- MgZr₄S₈ (C2/m, no. 12): r²SCAN stiffness matrix element C44 20.6 GPa, stiffness matrix element C55 19.8 GPa, stiffness matrix element C66 49.7 GPa, stiffness matrix element C15 5.0 GPa, stiffness matrix element C25 -5.3 GPa, stiffness matrix element C35 1.7 GPa
- Ta4W3Ru (Pmmm): r²SCAN shear elastic modulus 115 GPa, Young's modulus E 301 GPa, Poisson ratio 0.31, mass density 17.3 g/cm3, bulk modulus (K) 264 GPa, elastic anisotropy (universal index) 0.11
- C₁₄H₁₇FO₄ (P1̄, no. 2): r²SCAN+rVV10 electron effective mass m_n* (density of states) 4.7 m0, CB effective density of states at 300 K 2.6e+20 cm^-3, energy difference between the first and second conduction bands 0.31 eV, density-of-states mass m_d* for holes 18 m0, effective density of states in the valence band at 300 K 1.9e+21 cm^-3, energy spacing of the two uppermost valence bands 0.00 eV
- La₂TaNbO₈ (P2, no. 3), Zr on the La site (site 1 of 2), 1 in 4: WC total spin moment per cell 0.991 μB, maximum site-projected spin moment 0.666 μB